Calculated properties

According to HSE03, B5P2AsBiSb [P1] has an incompressibility of 133 GPa.
According to DFT-PBEsol, NbZr2Si2 [P4/mbm] has an incompressibility of 163 GPa.
According to DFT (r2SCAN), Zn2Pt2YBa [P-3m1] has an incompressibility of 72 GPa.
At the PET-OMAD, Reuss's bound at 300 K, on a structure that the potential relaxed and DFT didn't level, wurtzite BeO [P63mc] shows an incompressibility of 196 GPa. Measurements on it find a bulk modulus of 224 GPa (polycrystal, 293 K).